DFT results

orthorhombic Cu1 Hf1 Mn1 S4 [Imma] | r2SCAN | √⟨u²⟩ per Cartesian component for Cu at 0 K 0.049 Å | √⟨u²⟩ per Cartesian component for Mn at 0 K 0.047 Å | √⟨u²⟩ per Cartesian component for Hf at 0 K 0.036 Å | √⟨u²⟩ per Cartesian component for S at 0 K 0.050 Å
rhombohedral Al1 Fe4 Si2 V1 [R3̄m] | r2SCAN | √⟨u²⟩ per Cartesian component for V at 0 K 0.036 Å | √⟨u²⟩ per Cartesian component for Fe at 0 K 0.034 Å | √⟨u²⟩ per Cartesian component for Al at 0 K 0.043 Å | √⟨u²⟩ per Cartesian component for Si at 0 K 0.043 Å
hexagonal As1 Cd1 H1 Sr1 [P6₃mc] | r2SCAN | √⟨u²⟩ per Cartesian component for Sr at 0 K 0.044 Å | √⟨u²⟩ per Cartesian component for Cd at 0 K 0.042 Å | √⟨u²⟩ per Cartesian component for As at 0 K 0.043 Å | √⟨u²⟩ per Cartesian component for H at 0 K 0.150 Å
B2 ScIr [Pm-3m] | r2SCAN | √⟨u²⟩ per Cartesian component for Sc at 0 K 0.041 Å | √⟨u²⟩ per Cartesian component for Ir at 0 K 0.029 Å
tetragonal Al5 Co4 Fe1 [P4/mmm] | r2SCAN | √⟨u²⟩ per Cartesian component for Fe at 0 K 0.040 Å | √⟨u²⟩ per Cartesian component for Co at 0 K 0.037 Å | √⟨u²⟩ per Cartesian component for Al at 0 K 0.045 Å
monoclinic Ag4 K2 S3 [C2/m] | r2SCAN | √⟨u²⟩ per Cartesian component for K at 0 K 0.065 Å | √⟨u²⟩ per Cartesian component for Ag at 0 K 0.053 Å | √⟨u²⟩ per Cartesian component for S at 0 K 0.060 Å
hexagonal Cr3 K1 Se3 [P6₃/m] | r2SCAN | √⟨u²⟩ per Cartesian component for K at 0 K 0.070 Å | √⟨u²⟩ per Cartesian component for Cr at 0 K 0.046 Å | √⟨u²⟩ per Cartesian component for Se at 0 K 0.044 Å
La6TaO12 [R-3] | r2SCAN | √⟨u²⟩ per Cartesian component for La at 0 K 0.034 Å | √⟨u²⟩ per Cartesian component for Ta at 0 K 0.029 Å | √⟨u²⟩ per Cartesian component for O at 0 K 0.061 Å
tetragonal As2 Cd1 [P4₁2₁2] | r2SCAN+rVV10 | √⟨u²⟩ per Cartesian component for Cd at 0 K 0.046 Å | √⟨u²⟩ per Cartesian component for As at 0 K 0.044 Å
hexagonal O11 Sr1 Ta4 [P6₃22] | r2SCAN | √⟨u²⟩ per Cartesian component for Sr at 0 K 0.038 Å | √⟨u²⟩ per Cartesian component for Ta at 0 K 0.028 Å | √⟨u²⟩ per Cartesian component for O at 0 K 0.055 Å
EuRu2Si2 [I4/mmm] | r2SCAN | √⟨u²⟩ per Cartesian component for Eu at 0 K 0.035 Å | √⟨u²⟩ per Cartesian component for Ru at 0 K 0.032 Å | √⟨u²⟩ per Cartesian component for Si at 0 K 0.046 Å
MgNH [P6/m] | r2SCAN | √⟨u²⟩ per Cartesian component for Mg at 0 K 0.056 Å | √⟨u²⟩ per Cartesian component for N at 0 K 0.060 Å | √⟨u²⟩ per Cartesian component for H at 0 K 0.159 Å